{"formula": "Ta2S", "sg": "P4/nmm", "xc": "r²SCAN+rVV10", "volume of the conventional unit cell [Å³]": 101.4, "number of atoms in the cell": 6, "volume per atom [Å³]": 16.90}
{"formula": "MnNiZn2", "sg": "I4/mmm", "xc": "r2SCAN meta-GGA", "volume of the conventional unit cell [Å³]": 102.0, "number of atoms in the cell": 8, "volume per atom [Å³]": 12.75}
{"formula": "Bi12Se19", "sg": "P2_1/m", "xc": "r²SCAN+rVV10", "volume of the conventional unit cell (62 atoms) [Å³]": 1836}
{"formula": "La2Ni4CuP3", "sg": "P-4m2", "xc": "r2SCAN meta-GGA", "volume of the conventional unit cell (Z = 1) [Å³]": 153.6, "volume per atom [Å³]": 15.36}
{"formula": "Zr3Tc2Ag", "sg": "P4/mmm", "xc": "r2SCAN meta-GGA", "volume of the conventional unit cell (Z = 1) [Å³]": 111.9}
{"formula": "tantalum monoxide", "sg": "P4/nmm", "xc": "HSE06 hybrid DFT", "volume of the conventional unit cell [Å³]": 45.49, "number of formula units Z": 2}
{"formula": "TiTaNb2C4", "sg": "P4mm", "xc": "r2SCAN meta-GGA", "volume of the conventional unit cell (Z = 1) [Å³]": 87.74}
{"formula": "Co2PtNiAlSi", "sg": "I2_12_12_1", "xc": "SG4", "volume of the conventional unit cell (24 atoms) [Å³]": 317.9}
{"formula": "MgGeSb2O8", "sg": "C2/m", "xc": "r2SCAN meta-GGA", "volume of the conventional unit cell (Z = 2) [Å³]": 298.0}
{"formula": "ordered Cd0.75Hg0.25Te", "sg": "Amm2", "xc": "SCAN+rVV10", "volume of the conventional unit cell [Å³]": 578.8, "number of atoms in the cell": 16}
{"formula": "MgHgZn2Te4", "sg": "I-4", "xc": "DFT (PBEsol)", "volume of the conventional unit cell [Å³]": 491.8, "number of atoms in the cell": 16}
{"formula": "In2Ga2NAs3", "sg": "Pm", "xc": "DFT (PBE)", "volume of the conventional unit cell (8 atoms) [Å³]": 182.5, "volume per atom [Å³]": 22.82}
{"formula": "Li10Mn8Ni9Ge9", "sg": "Imm2", "xc": "r2SCAN meta-GGA", "volume of the conventional unit cell [Å³]": 884.2, "number of atoms in the cell": 72}
{"formula": "Zn5Se4Te", "sg": "R3m", "xc": "vdW-DF-cx", "volume of the conventional unit cell (hexagonal axes) [Å³]": 735.1, "number of formula units Z": 3}
{"formula": "CoAg", "sg": "R-3m", "xc": "DFT (PBEsol)", "volume of the conventional unit cell (hexagonal axes) [Å³]": 82.26, "number of formula units Z": 3}
{"formula": "Ti3FeCo2", "sg": "P4/mmm", "xc": "r2SCAN meta-GGA", "remark": "doubtful", "volume of the conventional unit cell (Z = 1) [Å³]": 79.83}
{"formula": "CaLaZn10", "sg": "P6/mmm", "xc": "r2SCAN meta-GGA", "volume of the conventional unit cell (12 atoms) [Å³]": 209.8}
{"formula": "ZrTaSi2", "sg": "Pmm2", "xc": "PET-MAD-S 1.6 (machine-learned potential)", "remark": "doubtful: it relaxed to a cell whose proportions differ from the given one's by over 8%", "volume of the conventional unit cell [Å³]": 68.79, "number of formula units Z": 1, "volume per atom [Å³]": 17.20}
{"formula": "Nb2Se3", "sg": "P-62c", "xc": "r²SCAN+rVV10", "volume of the conventional unit cell (Z = 14) [Å³]": 1452}
{"formula": "Cd2N2SeS5", "sg": "P1", "xc": "rVV10", "volume of the conventional unit cell [Å³]": 195.3, "number of formula units Z": 1}
{"formula": "PbSn2Te2Se", "sg": "C2", "xc": "r2SCAN meta-GGA", "remark": "doubtful: the cells may differ in a second way, such as a distortion that only some of them made, so their differences needn't come from the stated change", "volume of the conventional unit cell (24 atoms) [Å³]": 769.9}
{"formula": "GaAlNP", "sg": "P3m1", "xc": "DFT (PBE)", "volume of the conventional unit cell (4 atoms) [Å³]": 63.74}
{"formula": "Ni3V2Se8", "sg": "Pbam", "xc": "r2SCAN meta-GGA", "volume of the conventional unit cell (26 atoms) [Å³]": 522.6}
{"formula": "bismuth oxyselenide", "sg": "I4/mmm", "xc": "PET-OMAD-S (machine-learned potential)", "volume of the conventional unit cell [Å³]": 181.8, "number of atoms in the cell": 10}
{"formula": "MgAuPd2", "sg": "P4/mmm", "xc": "HSE06 hybrid DFT", "volume of the conventional unit cell (4 atoms) [Å³]": 63.72}
{"formula": "Cd6Se5Te", "sg": "P3m1", "xc": "DFT (PBE)", "volume of the conventional unit cell [Å³]": 369.6, "number of atoms in the cell": 12}
{"formula": "CaMgAg5", "sg": "I-4m2", "xc": "r2SCAN meta-GGA", "volume of the conventional unit cell [Å³]": 277.0, "number of formula units Z": 2}
{"formula": "Cd2HgZnSe4", "sg": "Cm", "xc": "PET-OMat-S (machine-learned potential)", "volume of the conventional unit cell [Å³]": 455.1, "number of formula units Z": 2}
{"formula": "Ta5C2Ge2Sn", "sg": "R3m", "xc": "DFT (PBEsol)", "volume of the conventional unit cell (hexagonal axes) [Å³]": 522.4, "number of atoms in the cell": 30}
{"formula": "CaAuP", "sg": "Cmcm", "xc": "r2SCAN meta-GGA", "volume of the conventional unit cell [Å³]": 249.7, "number of formula units Z": 4}
{"formula": "GeZr3O8", "sg": "P-4m2", "xc": "DFT (PBEsol)", "volume of the conventional unit cell (Z = 1) [Å³]": 130.6}
{"formula": "SbZn3", "sg": "Pm-3m", "xc": "PET-OMAD-S (machine-learned potential)", "volume of the conventional unit cell [Å³]": 71.87, "number of atoms in the cell": 4, "volume per atom [Å³]": 17.97}